Calculated properties

r2SCAN meta-GGA gives Ge1 Re3 Si2 Ti3 (space group P-62m) a cell volume V of 131.4 Å³, a number of atoms in the cell of 9 and a volume per atom of 14.60 Å³. DFT-LDA predicts that C1 Ge1 Sn2 (space group Pmm2) has a volume of the conventional unit cell of 80.87 Å³ and a number of formula units Z of 1.